Simulation summary

[DFT-r2SCAN] InNb4C2S (space group P-6m2): interband ε2 (3 eV) = 15, interband ε2 (5 eV) = 12
[DFT-r2SCAN] Ba2Cu3Sn5 (space group Ibam): density = 7.03 g/cm³, energy above competing phases = 29 meV/atom, cohesive energy = 3.60 eV/atom, states at Fermi level = 0.37 per eV per atom
[DFT-HSE06] magnesium tin nitride (MgSnN2) (space group I-42d), missing N atom: transition level above valence band (+3/+2) = 0.05 eV, transition level below conduction band (+3/+2) = 2.13 eV, transition level above valence band (+2/+1) = 0.16 eV, transition level below conduction band (+2/+1) = 2.02 eV, transition level above valence band (+1/0) = 2.15 eV, transition level below conduction band (+1/0) = 0.03 eV
[DFT-r2SCAN] strontium hydroxide bromide (Sr(OH)Br) (space group C2/m): vibrational free energy (50 K) = 98 meV/atom, vibrational free energy (100 K) = 94 meV/atom, vibrational free energy (200 K) = 76 meV/atom, vibrational free energy (298 K) = 50 meV/atom, vibrational free energy (600 K) = -67 meV/atom, vibrational free energy (1000 K) = -275 meV/atom
[DFT-r2SCAN] AuTlGeTe3 (110) surface (space group I422): surface energy = 0.15 J/m2
[r²SCAN+rVV10] C9H16CuN2O7 (space group P-1): electron density of states mass = 14 m_e, effective density of conduction states at 300 K = 1.4e+21 per cm³, distance to the next conduction band of its spin = 0.01 eV, distance to the conduction bottom of the other spin = 1.17 eV, hole mass = 20 m_e, hole density of states mass = 11 m_e
[r²SCAN+rVV10] Na2AgYI6 (space group R3): volume = 37.4 Å³/atom
[r²SCAN, at 0 K, by one route] ordered Hf0.5Ti0.5O2 (space group P21): spontaneous polarisation = 56.7 μC/cm²